r²SCAN+rVV10 gives non-crystalline 66.7SiO₂·20K₂O·13.3B₂O₃ (remark: a learned potential made the glass; the cells have voids) a vibrational entropy at 300 K of 2.25 k_B per atom and a zero-point energy of 95.6 meV/atom.
r²SCAN+rVV10 gives non-crystalline 71SnO₂·29MgO (remark: a learned potential made the glass) a vibrational entropy at 300 K of 2.26 k_B per atom and a zero-point energy of 69.5 meV/atom.
r²SCAN+rVV10 predicts that non-crystalline (SnO₂)₀.₆₁(ZnO)₀.₃₉ (remark: a learned potential made the glass) has a vibrational entropy at 300 K of 2.51 k_B per atom and a zero-point energy of 65.2 meV/atom.
r²SCAN+rVV10 gives non-crystalline Sb₃₆Te₃₁Se₃₃ (remark: a learned potential made the glass) a vibrational entropy at 300 K of 5.76 k_B per atom and a zero-point energy of 19.2 meV/atom.
r²SCAN gives a-Zr₅₄Ni₄₆ (remark: a learned potential made the glass) a vibrational entropy at 300 K of 4.37 k_B per atom and a zero-point energy of 27.7 meV/atom.
r²SCAN+rVV10 predicts that non-crystalline Ge₁₈Sb₂₆Se₅₆ (remark: a learned potential made the glass) has a vibrational entropy at 300 K of 5.16 k_B per atom and a zero-point energy of 24.3 meV/atom.
r²SCAN+rVV10 predicts that amorphous Hf74Ti15Sc11 oxide (remark: a learned potential made the glass) has a vibrational entropy at 300 K of 2.32 k_B per atom and a zero-point energy of 69.3 meV/atom.
r²SCAN+rVV10 predicts that non-crystalline 26.5La₂O₃·25Al₂O₃·48.5HfO₂ (remark: a learned potential made the glass) has a vibrational entropy at 300 K of 2.45 k_B per atom and a zero-point energy of 68.5 meV/atom.
r²SCAN gives amorphous Mg70Zn30 (remark: a learned potential made the glass; some cells are partly ordered) a vibrational entropy at 300 K of 4.16 k_B per atom and a zero-point energy of 30.7 meV/atom.
r²SCAN+rVV10 gives non-crystalline B₃₇C₈N₂₅H₃₀ (at.%, ρ = 2.038 g/cm³) (remark: a learned potential made the glass) a vibrational entropy at 300 K of 0.736 k_B per atom and a zero-point energy of 189 meV/atom.
r²SCAN+rVV10 gives non-crystalline (HfO₂)₀.₉₀₇(Ta₂O₅)₀.₀₉₃ (remark: a learned potential made the glass) a vibrational entropy at 300 K of 2.44 k_B per atom and a zero-point energy of 68.5 meV/atom.
r²SCAN+rVV10 gives amorphous Sb33Se36Te31 (remark: a learned potential made the glass) a vibrational entropy at 300 K of 5.75 k_B per atom and a zero-point energy of 19.3 meV/atom.
r²SCAN+rVV10 gives non-crystalline As₁₁Se₈₉ (remark: a learned potential made the glass) a vibrational entropy at 300 K of 5.34 k_B per atom and a zero-point energy of 24.6 meV/atom.
r²SCAN+rVV10 gives non-crystalline (SnO₂)₀.₈(In₂O₃)₀.₀₈₁(ZnO)₀.₁₁₉ (remark: a learned potential made the glass) a vibrational entropy at 300 K of 2.44 k_B per atom and a zero-point energy of 66.8 meV/atom.
r²SCAN+rVV10 gives non-crystalline Ge₂₁Te₁₄S₆₅ (remark: a learned potential made the glass) a vibrational entropy at 300 K of 4.07 k_B per atom and a zero-point energy of 39.1 meV/atom.
r²SCAN+rVV10 gives non-crystalline Si₁₀B₄₂C₄₁H₇ (at.%, ρ = 2.721 g/cm³) (remark: a learned potential made the glass; the glass is under strong stress) a vibrational entropy at 300 K of 0.796 k_B per atom and a zero-point energy of 144 meV/atom.
r²SCAN+rVV10 predicts that amorphous Sb24Te44Se32 (remark: a learned potential made the glass) has a vibrational entropy at 300 K of 5.86 k_B per atom and a zero-point energy of 18.8 meV/atom.
r²SCAN+rVV10 gives non-crystalline Ge₂₇As₃₆Te₃₇ (remark: a learned potential made the glass) a vibrational entropy at 300 K of 5.10 k_B per atom and a zero-point energy of 24.4 meV/atom.
r²SCAN+rVV10 gives amorphous Hf59La41 oxide (remark: a learned potential made the glass) a vibrational entropy at 300 K of 2.75 k_B per atom and a zero-point energy of 59.9 meV/atom.
r²SCAN+rVV10 gives amorphous Si71Al29 oxide (remark: a learned potential made the glass) a vibrational entropy at 300 K of 1.71 k_B per atom and a zero-point energy of 101 meV/atom.
r²SCAN+rVV10 predicts that non-crystalline Ge₂₀Te₈₀ (at.%) (remark: a learned potential made the glass) has a vibrational entropy at 300 K of 5.88 k_B per atom and a zero-point energy of 18.9 meV/atom.
r²SCAN+rVV10 predicts that non-crystalline In₁₄Ge₂₂Se₆S₅₈ (remark: a learned potential made the glass) has a vibrational entropy at 300 K of 3.92 k_B per atom and a zero-point energy of 38.7 meV/atom.
r²SCAN+rVV10 predicts that non-crystalline Ge₃₈As₃₂S₃₀ (remark: a learned potential made the glass) has a vibrational entropy at 300 K of 4.14 k_B per atom and a zero-point energy of 33.7 meV/atom.
r²SCAN+rVV10 gives non-crystalline 72.6SiO₂·15.9B₂O₃·11.5P₂O₅ (remark: a learned potential made the glass) a vibrational entropy at 300 K of 1.71 k_B per atom and a zero-point energy of 111 meV/atom.